DFT results

[r2SCAN] triclinic Mo₂SiO₅ (P1̄): cell volume V = 169.3 Å³, number of formula units Z = 2, volume per atom = 10.58 Å³
[r²SCAN+rVV10] orthorhombic Hf₄N (hafnium nitride) (Cmmm): cell volume V = 183.6 Å³, number of formula units Z = 2